* TlGaF6 (R-3): r2SCAN meta-GGA weighted surface energy of the Wulff shape 0.67 J m⁻², Wulff area ratio A_{hkl}/A_total for the dominant form 38 %, flatness of the Wulff construction 1, degree of elongation of the equilibrium particle shape 1.13, sphericity of the Wulff shape 0.94, formation energy ΔEf for a 5 nm crystallite -2.370 eV atom⁻¹
* Na2UP2 (P-3m1), face: (0 0 1): r2SCAN meta-GGA weighted surface energy of the Wulff shape 0.36 J m⁻², Wulff area ratio A_{hkl}/A_total for the dominant form 51 %, flatness of the Wulff construction 2.31, degree of elongation of the equilibrium particle shape 1, sphericity of the Wulff shape 0.75, formation energy ΔEf for a 5 nm crystallite -0.727 eV atom⁻¹
* Rh(HF2)F2 (P2_1/c): r2SCAN meta-GGA weighted surface energy of the Wulff shape 0.33 J m⁻², Wulff area ratio A_{hkl}/A_total for the dominant form 72 %, formation energy ΔEf for a 5 nm crystallite -1.694 eV atom⁻¹
* high-temperature monoclinic BiPO4: r2SCAN meta-GGA weighted surface energy of the Wulff shape 0.53 J m⁻², Wulff area ratio A_{hkl}/A_total for the dominant form 36 %, flatness of the Wulff construction 1, degree of elongation of the equilibrium particle shape 1.45, sphericity of the Wulff shape 0.85, formation energy ΔEf for a 5 nm crystallite -2.028 eV atom⁻¹
* KLaHfO4 (P-421m): r2SCAN meta-GGA weighted surface energy of the Wulff shape 0.57 J m⁻², Wulff area ratio A_{hkl}/A_total for the dominant form 61 %, flatness of the Wulff construction 3.25, degree of elongation of the equilibrium particle shape 1, sphericity of the Wulff shape 0.72, formation energy ΔEf for a 5 nm crystallite -3.259 eV atom⁻¹
* alpha-BeSO4: r2SCAN meta-GGA weighted surface energy of the Wulff shape 0.59 J m⁻², Wulff area ratio A_{hkl}/A_total for the dominant form 62 %, flatness of the Wulff construction 1, degree of elongation of the equilibrium particle shape 1.14, sphericity of the Wulff shape 0.90, formation energy ΔEf for a 5 nm crystallite -1.922 eV atom⁻¹